Computed values

r2SCAN run on L12 scandium trialuminide (Pm-3m, #221) finished: net magnetic moment = 0.00 μB/atom
r2SCAN run on Ni2RhPd (P4/mmm, #123) finished: net magnetic moment = 0.77 μB/atom